compound & space group & theory & result \\
\hline
Na₅H₄F & R3̄m & GGA-PBEsol & unit cell volume (hexagonal axes, Z = 3) 402.5 Å³ \\
YAlAs₂ & Pmn2₁ & r2SCAN+rVV10 & unit cell volume (16 atoms) 386.1 Å³ \\
InB3P2Sb2 & P-4m2 & AM05 & unit cell volume (Z = 1) 142.3 Å³; volume per atom 17.79 Å³ \\
Cs₂AgVTe₄ & Fddd & r2SCAN+rVV10 & unit cell volume 2477 Å³; number of atoms in the cell 64 \\
Pd2SiGe & Pmc21 & GGA-PBEsol & unit cell volume 121.6 Å³; number of formula units Z 2 \\
CdHgSSe & P3m1 & Stillinger-Weber (force field) & unit cell volume 105.7 Å³; number of formula units Z 1; volume per atom 26.43 Å³ \\
FeNi₃Rh & P1 & r²SCAN & unit cell volume (Z = 2) 116.2 Å³ \\
In₂NP & R3m & GGA-PBEsol & unit cell volume (hexagonal axes, 24 atoms) 481.9 Å³ \\
LiBeAs & R3m & r²SCAN & unit cell volume (hexagonal axes, 54 atoms) 750.1 Å³ \\
GeSb2Te4 & Cm & rev-vdW-DF2 & unit cell volume 444.3 Å³; number of atoms in the cell 14 \\
SrRh2GeAs & Fmm2 & r²SCAN & unit cell volume (Z = 4) 384.2 Å³ \\
Al₂HfSe₅ & Pnma & r2SCAN+rVV10 & unit cell volume (Z = 4) 824.0 Å³ \\
BaAgPuO₅ & C2/c & r2SCAN+U & unit cell volume (Z = 4) 562.2 Å³ \\
YScP & I4/mmm & r²SCAN & unit cell volume 251.6 Å³; number of formula units Z 4; volume per atom 20.97 Å³ \\
Hf₆ZnAg₅ & Cmm2 & r²SCAN & unit cell volume (Z = 2) 459.1 Å³ \\
Na₂NbSbO₆ & R3̄ & GGA-PBE & unit cell volume (hexagonal axes, 30 atoms) 361.2 Å³ \\